Compound	Symmetry	Functional	Result
CuAu-ordered Ga2PAs	#115	DFT-r2SCAN	volume of the conventional unit cell (4 atoms) 85.82 Å³
TaRu2Pt	C2/m	WC	volume of the unit cell 117.3 Å³; number of formula units Z 2
Ge2Si5As	P-3m1	r2SCAN+D4	conventional cell volume 340.2 Å³; number of formula units Z 2
orthorhombic HfWSi	#62	DFT-r2SCAN	volume of the conventional unit cell 197.3 Å³; number of atoms in the cell 12
monoclinic Na2GeIrO6	#14	DFT-r2SCAN	cell volume 204.6 Å³; number of formula units Z 2
hexagonal Ti3Mo2Si3B	#193	DFT-r2SCAN	conventional cell volume 245.5 Å³; number of atoms in the cell 18; volume per atom 13.64 Å³
hexagonal TlBiZr2Cl4	#187	r2SCAN+rVV10	volume of the unit cell 201.0 Å³; number of formula units Z 1; volume per atom 25.12 Å³
tetragonal thallium tetracyanoborate	#88	DFT-r2SCAN	cell volume V (40 atoms) 710.8 Å³
In4NAs2Bi	I-4	DFT-r2SCAN	conventional cell volume (Z = 2) 425.9 Å³
Al	Fm-3m	EAM (force field)	unit cell volume 66.44 Å³; number of atoms in the cell 4
orthorhombic InB2Sb3	#44	PET-MAD-S 1.6 (machine-learned potential)	unit cell volume 269.5 Å³; number of atoms in the cell 12
cubic niobium	#223	DFT-PBEsol	volume of the unit cell (8 atoms) 143.7 Å³